When SrAu4In6 (I-42m) is calculated with r2SCAN, the unscreened plasma energy of free electrons is 4.19 eV, the least unscreened plasma energy over polarisations is 3.50 eV, the lowest plasmon is 11.07 eV, the plasmonic quality −ε1/ε2 at 633 nm is 0.78, the sunlight absorbed by an opaque piece is 26 % and the daylight through a 10 nm film is 22 %.
We ran r2SCAN on Y5RhAu2 (Pbam) and found that its mean Bader charge (Y) is 1.52 e, its mean Bader charge (Rh) is -2.80 e and its mean Bader charge (Au) is -2.39 e.
We ran r2SCAN+rVV10 on cubic ZrN(100) on top of tetragonal IrO2(110) and found that its work of separation is 4.34 J/m², its shortest distance across is 2.11 Å and its contact potential is -3.93 eV.
When BaLaScO4 (I4mm) is calculated with r2SCAN, the mean Bader basin volume (Ba) is 22.7 Å³, the mean Bader basin volume (La) is 19.5 Å³, the mean Bader basin volume (Sc) is 8.0 Å³ and the mean Bader basin volume (O) is 14.3 Å³.
We ran rVV10 on a two-dimensional crystal of ordered Hf0.8Zr0.2SSe (Cm) (1 ML) and found that its cleavage energy is 0.38 J/m².
We ran r2SCAN on SnTaAsO6 (P312) (remark: doubtful) and found that its lowest optical phonon at the zone centre (negative if imaginary) is -185.1 cm⁻¹.
When N (C2221) (at 3 GPa) is calculated with r2SCAN+D3(BJ) (remark: doubtful: two programs disagree under rVV10), the lowest optical phonon at the zone centre (negative if imaginary) is 82.74 cm⁻¹.
When NaAg2ZnBr6 (C2/c) is calculated with HSE06, the calculated band gap is 0.14 eV.